r²SCAN gives Ti₂Zn₃O₇ (space group Cmc2₁) a highest lattice vibrational frequency of 758 cm^-1, a phonon band center of 339 cm^-1, a Debye characteristic temperature from the first moment of the phonon spectrum of 651 K, a width of the largest phonon bandgap of 0 cm^-1, a ZPE of 63.1 meV/atom and a cv at 298 K of 0.580 J g⁻¹ K⁻¹.
r²SCAN gives NbGdBa₂O₆ double perovskite (space group I4/m) a highest lattice vibrational frequency of 787 cm^-1, a phonon band center of 269 cm^-1, a Debye characteristic temperature from the first moment of the phonon spectrum of 516 K, a width of the largest phonon bandgap of 125 cm^-1, a ZPE of 50.0 meV/atom and a cv at 298 K of 0.338 J g⁻¹ K⁻¹.
r²SCAN+rVV10 predicts that GeTe₂ (space group I4̄2d) has a highest lattice vibrational frequency of 257 cm^-1, a highest zone-center longitudinal optical phonon frequency of 242 cm^-1, a phonon band center of 121 cm^-1, a Debye characteristic temperature from the first moment of the phonon spectrum of 231 K, a width of the largest phonon bandgap of 58 cm^-1 and a ZPE of 22.4 meV/atom.
r²SCAN+rVV10 gives YSnTe3 (space group C2/m) (remark: has imaginary modes; may be too low, without LO-TO splitting) a highest lattice vibrational frequency of 183 cm^-1.
r²SCAN gives ScPtSr₂O₆ (space group C2/m) (remark: has imaginary modes; may be too low, without LO-TO splitting) a highest lattice vibrational frequency of 782 cm^-1.
r²SCAN+U gives NiTe₆O₁₃ (space group R3̄) a highest lattice vibrational frequency of 788 cm^-1, a highest zone-center longitudinal optical phonon frequency of 783 cm^-1, a phonon band center of 327 cm^-1, a Debye characteristic temperature from the first moment of the phonon spectrum of 627 K, a width of the largest phonon bandgap of 45 cm^-1 and a ZPE of 60.8 meV/atom.
r²SCAN predicts that CuLaO₂ (space group P6₃/mmc) has a highest lattice vibrational frequency of 709 cm^-1, a phonon band center of 269 cm^-1, a Debye characteristic temperature from the first moment of the phonon spectrum of 515 K, a width of the largest phonon bandgap of 155 cm^-1, a ZPE of 49.9 meV/atom and a cv at 298 K of 0.358 J g⁻¹ K⁻¹.
r²SCAN predicts that BiLuO₃ (space group R3c) has a highest lattice vibrational frequency of 633 cm^-1, a phonon band center of 270 cm^-1, a Debye characteristic temperature from the first moment of the phonon spectrum of 518 K, a width of the largest phonon bandgap of 29 cm^-1, a ZPE of 50.3 meV/atom and a cv at 298 K of 0.243 J g⁻¹ K⁻¹.